First-principles data

Formula, Space group, Case, Functional, Result
Al2Cu4ScTi(110) surface, #141, 4.3 Å slab, PBEsol+DMFT, linear specific heat coefficient γ 27.112 mJ/(mol K²)
NiPd4W, #15, -, r2SCAN meta-GGA, formation energy relative to the convex hull 104 meV/atom; cohesive energy (E_coh) 4.83 eV atom⁻¹; DOS at the Fermi level 0.83 per eV per atom; Sommerfeld parameter γ from the bare DOS at EF 11.76 mJ/(mol K²); D_calc 13.03 g/cm3; formation enthalpy with spin-orbit coupling 0.013 eV atom⁻¹
RuCo6, R-3, "(10-11) surface, 4.1 Å film", PBEsol+DMFT, linear specific heat coefficient γ 177.94 mJ/(mol K²)
scheelite-type O4VY, -, -, r2SCAN meta-GGA, entropy of lattice vibrations at 50 K 4.2 J/(mol K); entropy of lattice vibrations at 100 K 23.4 J/(mol K); entropy of lattice vibrations at 200 K 69.0 J/(mol K); entropy of lattice vibrations at 298 K 108.6 J/(mol K); entropy of lattice vibrations at 600 K 196.2 J/(mol K); entropy of lattice vibrations at 1000 K 268.2 J/(mol K)